DFT results

## Sc3Ni2Au (P4/mmm, tetragonal)
r2SCAN meta-GGA results
remark: metallic, and in good metals electrons carry most of the heat
bulk over shear modulus: 2.68
longitudinal sound speed: 4.86 km/s
transverse sound speed: 2.43 km/s
mean sound speed: 2.72 km/s
Debye temperature: 316 K
minimum lattice thermal conductivity: 0.82 W/(m K)

## Cu2ZrTeSe2 (C2/m), holes
r2SCAN + spin-orbit coupling results
remark: The undoped crystal's own electrons and holes change the coefficient by 10 μV/K or more up to 10¹⁸ per cm³ at 300 K, up to 10¹⁹ at 600 K and up to 10²⁰ at 900 K, and the second set's often at heavier doping and lower temperature too. Those values hang on the gap, and on giving electrons and holes the same relaxation time. r2SCAN usually makes a gap too narrow. HSE06 gives these bands a gap of 0.57 eV
Seebeck coefficient at 900 K (doping 1e+18 per cm³): 83 μV/K
Seebeck coefficient at 900 K (doping 1e+19 per cm³): 113 μV/K
Seebeck coefficient at 900 K (doping 1e+20 per cm³): 138 μV/K
Seebeck coefficient at 900 K (doping 1e+21 per cm³): 54 μV/K